{"formula": "Hg5SSe3Te", "sg": "R3m", "xc": "PET-MAD-S 1.6 (machine-learned potential)", "GH [GPa]": 13.08, "Hill-averaged Young's modulus [GPa]": 35.79, "elastic stiffness c11 [GPa]": 67.22, "elastic stiffness c12 [GPa]": 35.33, "elastic stiffness c13 [GPa]": 31.44, "elastic stiffness c33 [GPa]": 74.66}
{"formula": "TiOBr in bilayer form", "xc": "r²SCAN+rVV10", "remark": "this method failed a lab check: normal stiffness", "interlayer normal stiffness [GPa/nm]": 42.3}
{"formula": "C8H8Cu3Na2O16", "sg": "P-1", "xc": "r²SCAN+rVV10", "44 component of the elastic stiffness tensor in Voigt notation [GPa]": 14.2, "55 component of the elastic stiffness tensor in Voigt notation [GPa]": 10.8, "66 component of the elastic stiffness tensor in Voigt notation [GPa]": 7.6, "14 component of the elastic stiffness tensor in Voigt notation [GPa]": 0.1, "15 component of the elastic stiffness tensor in Voigt notation [GPa]": -1.8, "16 component of the elastic stiffness tensor in Voigt notation [GPa]": -2.6}
{"formula": "UNpMnFe", "sg": "F-43m", "xc": "r2SCAN", "magnetization M [μ_B/atom]": 0.00}
{"formula": "KNaEuTaO5", "sg": "P4/nmm", "xc": "r2SCAN", "largest on-site spin moment (sphere-integrated) [μ_B]": 6.03}
{"formula": "Ba3Bi2Sb4", "sg": "C2/m", "xc": "HSE06", "calculated band gap Eg [eV]": 0.00}
{"formula": "Sc2TeS2", "sg": "Immm", "xc": "r²SCAN with spin–orbit coupling", "remark": "The undoped crystal's own electrons and holes change the coefficient by 10 μV/K or more up to 10¹⁸ per cm³ at 900 K, and the second set's often at heavier doping and lower temperature too. Those values hang on the gap, and on giving electrons and holes the same relaxation time. r2SCAN usually makes a gap too narrow. HSE06 gives these bands a gap of 1.43 eV", "undoped Seebeck coefficient at 600 K in the density-of-states scattering model [μV K⁻¹]": 705, "undoped Seebeck coefficient at 900 K in the density-of-states scattering model [μV K⁻¹]": 460}
{"formula": "KCeHg2Br8", "sg": "P-1", "xc": "HSE06", "calculated smallest direct band-gap energy Eg,dir [eV]": 3.12}